Computed values

Li₂MgCd in Fm3̄m, #225, fixed Li₂MgIn cell
functional: PBEsol
e-ph coupling constant: 0.403
300 K electron mean free path: 12.10 nm